Simulation summary

Na3YC3O9 in #40; r2SCAN; electric field gradient Vzz at Y -1.71 ×10²¹ V/m²; yttrium electric field gradient (EFG) asymmetry parameter 0.63
MgNiIr2B in P4/mmm; r2SCAN; electric field gradient Vzz at Mg -0.95 ×10²¹ V/m²; magnesium electric field gradient (EFG) asymmetry parameter 0.00; Mg NQCC (absolute value) 4.58 MHz; highest NQR transition frequency for Mg 1.38 MHz; electric field gradient Vzz at Ni 2.38 ×10²¹ V/m²; nickel electric field gradient (EFG) asymmetry parameter 0.00
RuLa in #194; r2SCAN; electric field gradient Vzz at La 9.49 ×10²¹ V/m²; lanthanum electric field gradient (EFG) asymmetry parameter 0.00; La NQCC (absolute value) 47.3 MHz; highest NQR transition frequency for La 10.1 MHz; electric field gradient Vzz at Ru 5.56 ×10²¹ V/m²; ruthenium electric field gradient (EFG) asymmetry parameter 0.00
RhCa2BaO5 in #71; r2SCAN; electric field gradient Vzz at Ba 11.7 ×10²¹ V/m²; barium electric field gradient (EFG) asymmetry parameter 0.09; Ba NQCC (absolute value) 66.6 MHz; highest NQR transition frequency for Ba 33.3 MHz; electric field gradient Vzz at Ca 1.24 ×10²¹ V/m²; calcium electric field gradient (EFG) asymmetry parameter 0.77
TeSe5 in #5; r2SCAN+rVV10; electric field gradient Vzz at Te -83.7 ×10²¹ V/m²; tellurium electric field gradient (EFG) asymmetry parameter 0.24
Rh2MnNa3S6 in #12; r2SCAN; electric field gradient Vzz at Mn -4.25 ×10²¹ V/m²; manganese electric field gradient (EFG) asymmetry parameter 0.40; Mn NQCC (absolute value) 33.9 MHz; highest NQR transition frequency for Mn 9.87 MHz; electric field gradient Vzz at Rh 1.58 ×10²¹ V/m²; rhodium electric field gradient (EFG) asymmetry parameter 0.67
C12H7F4I2NO in P-1; r2SCAN+rVV10; electric field gradient Vzz at O 26.0 ×10²¹ V/m²; oxygen electric field gradient (EFG) asymmetry parameter 0.38; O NQCC (absolute value) 16.1 MHz; highest NQR transition frequency for O 4.70 MHz; electric field gradient Vzz at N 3.93 ×10²¹ V/m²; nitrogen electric field gradient (EFG) asymmetry parameter 0.16
Ca3GeBr8 in #166; r2SCAN+rVV10; electric field gradient Vzz at Ca 0.84 ×10²¹ V/m²; calcium electric field gradient (EFG) asymmetry parameter 0.01; Ca NQCC (absolute value) 0.833 MHz; highest NQR transition frequency for Ca 0.179 MHz; electric field gradient Vzz at Ge 0.57 ×10²¹ V/m²; germanium electric field gradient (EFG) asymmetry parameter 0.00
Ni9HfGe2 in #123; r2SCAN; electric field gradient Vzz at Hf 5.08 ×10²¹ V/m²; hafnium electric field gradient (EFG) asymmetry parameter 0.00; Hf NQCC (absolute value) 414 MHz; highest NQR transition frequency for Hf 88.7 MHz; electric field gradient Vzz at Ge 0.22 ×10²¹ V/m²; germanium electric field gradient (EFG) asymmetry parameter 0.00
Mn8BiLa3O20 in #6; r2SCAN+U; electric field gradient Vzz at Bi 9.78 ×10²¹ V/m²; bismuth electric field gradient (EFG) asymmetry parameter 0.54; Bi NQCC (absolute value) 99.8 MHz; highest NQR transition frequency for Bi 16.2 MHz
CaNaCs2Br5 in #36; r2SCAN+rVV10; electric field gradient Vzz at Na 1.03 ×10²¹ V/m²; sodium electric field gradient (EFG) asymmetry parameter 0.74; Na NQCC (absolute value) 2.59 MHz; highest NQR transition frequency for Na 1.41 MHz; electric field gradient Vzz at Ca 1.32 ×10²¹ V/m²; calcium electric field gradient (EFG) asymmetry parameter 0.23
Ti2Ni2InBi in I-42d; r2SCAN; electric field gradient Vzz at Bi 6.04 ×10²¹ V/m²; bismuth electric field gradient (EFG) asymmetry parameter 0.00; Bi NQCC (absolute value) 61.6 MHz; highest NQR transition frequency for Bi 10.3 MHz
La3Ba in #166; r2SCAN; electric field gradient Vzz at Ba -13.6 ×10²¹ V/m²; Ba NQCC (absolute value) 77.8 MHz; highest NQR transition frequency for Ba 38.9 MHz
Pt2CaGe in #63; r2SCAN; electric field gradient Vzz at Ca -1.73 ×10²¹ V/m²; calcium electric field gradient (EFG) asymmetry parameter 0.26; Ca NQCC (absolute value) 1.71 MHz; highest NQR transition frequency for Ca 0.364 MHz; electric field gradient Vzz at Ge 3.90 ×10²¹ V/m²
PuCdNa2Se4 in #10; r2SCAN+rVV10; electric field gradient Vzz at Cd 2.76 ×10²¹ V/m²; cadmium electric field gradient (EFG) asymmetry parameter 0.48
AuHfSc2N in #123; r2SCAN; electric field gradient Vzz at N -0.01 ×10²¹ V/m²
HfCrN in #129; r2SCAN; electric field gradient Vzz at Cr -1.36 ×10²¹ V/m²; chromium electric field gradient (EFG) asymmetry parameter 0.00; Cr NQCC (absolute value) 4.92 MHz; highest NQR transition frequency for Cr 2.46 MHz; electric field gradient Vzz at Hf 11.4 ×10²¹ V/m²; hafnium electric field gradient (EFG) asymmetry parameter 0.00
AgCuBa2Sb2 in #187; r2SCAN+rVV10; electric field gradient Vzz at Ba -2.09 ×10²¹ V/m²; barium electric field gradient (EFG) asymmetry parameter 0.00; Ba NQCC (absolute value) 11.9 MHz; highest NQR transition frequency for Ba 5.96 MHz; electric field gradient Vzz at Cu 7.53 ×10²¹ V/m²; copper electric field gradient (EFG) asymmetry parameter 0.00
C14H6Ag2N2NiO10 in #2; r2SCAN+rVV10; electric field gradient Vzz at N 4.97 ×10²¹ V/m²; nitrogen electric field gradient (EFG) asymmetry parameter 0.69; N NQCC (absolute value) 2.46 MHz; highest NQR transition frequency for N 2.26 MHz
CuRhTi2 in #123; r2SCAN; electric field gradient Vzz at Ti 0.42 ×10²¹ V/m²; titanium electric field gradient (EFG) asymmetry parameter 0.00; Ti NQCC (absolute value) 2.53 MHz; highest NQR transition frequency for Ti 0.542 MHz; electric field gradient Vzz at Rh 1.21 ×10²¹ V/m²; rhodium electric field gradient (EFG) asymmetry parameter 0.00
MoN in Pm-3m; r2SCAN; electric field gradient Vzz at Mo 2.10 ×10²¹ V/m²; molybdenum electric field gradient (EFG) asymmetry parameter 0.00; Mo NQCC (absolute value) 1.12 MHz; highest NQR transition frequency for Mo 0.335 MHz; electric field gradient Vzz at N 1.20 ×10²¹ V/m²; nitrogen electric field gradient (EFG) asymmetry parameter 0.00
Nb4TaBa2O9 in #123; r2SCAN; electric field gradient Vzz at Ba -0.53 ×10²¹ V/m²; barium electric field gradient (EFG) asymmetry parameter 0.00; Ba NQCC (absolute value) 3.04 MHz; highest NQR transition frequency for Ba 1.52 MHz; electric field gradient Vzz at Ta -34.7 ×10²¹ V/m²; tantalum electric field gradient (EFG) asymmetry parameter 0.00
YCuGeSe3 in Cmcm; r2SCAN; electric field gradient Vzz at Ge 1.21 ×10²¹ V/m²; germanium electric field gradient (EFG) asymmetry parameter 0.23; Ge NQCC (absolute value) 5.75 MHz; highest NQR transition frequency for Ge 0.954 MHz
Y7AsS5 in #63; r2SCAN; electric field gradient Vzz at As 9.83 ×10²¹ V/m²; arsenic electric field gradient (EFG) asymmetry parameter 0.81; As NQCC (absolute value) 74.0 MHz; highest NQR transition frequency for As 40.8 MHz
Ra3Tl2O6 in #139; r2SCAN; electric field gradient Vzz at Tl 3.98 ×10²¹ V/m²; thallium electric field gradient (EFG) asymmetry parameter 0.00
iodine pentachloride in #6; r2SCAN+rVV10; electric field gradient Vzz at I -128 ×10²¹ V/m²; iodine electric field gradient (EFG) asymmetry parameter 0.30; I NQCC (absolute value) 2137 MHz; highest NQR transition frequency for I 630 MHz
V2O3F in Cmcm; r2SCAN+U; electric field gradient Vzz at F -7.05 ×10²¹ V/m²; fluorine electric field gradient (EFG) asymmetry parameter 0.13
Sn2Rb2S5 in #15; r2SCAN+rVV10; electric field gradient Vzz at Rb -2.86 ×10²¹ V/m²; rubidium electric field gradient (EFG) asymmetry parameter 0.75; Rb NQCC (absolute value) 9.23 MHz; highest NQR transition frequency for Rb 5.03 MHz; electric field gradient Vzz at Sn -6.20 ×10²¹ V/m²; tin electric field gradient (EFG) asymmetry parameter 0.30
Ti5Se4 in #87; r2SCAN; electric field gradient Vzz at Se 3.33 ×10²¹ V/m²; selenium electric field gradient (EFG) asymmetry parameter 0.28
In4PdYb in #63; r2SCAN; electric field gradient Vzz at Pd 1.76 ×10²¹ V/m²; palladium electric field gradient (EFG) asymmetry parameter 0.36; Pd NQCC (absolute value) 28.1 MHz; highest NQR transition frequency for Pd 8.25 MHz
PbHf(AsO4)2 in C2/m; r2SCAN; electric field gradient Vzz at As -7.81 ×10²¹ V/m²; arsenic electric field gradient (EFG) asymmetry parameter 0.02; As NQCC (absolute value) 58.7 MHz; highest NQR transition frequency for As 29.4 MHz
Ag2Mg5Ca in #71; r2SCAN; electric field gradient Vzz at Ca 2.27 ×10²¹ V/m²; calcium electric field gradient (EFG) asymmetry parameter 0.01; Ca NQCC (absolute value) 2.24 MHz; highest NQR transition frequency for Ca 0.481 MHz; electric field gradient Vzz at Ag -2.89 ×10²¹ V/m²; silver electric field gradient (EFG) asymmetry parameter 0.16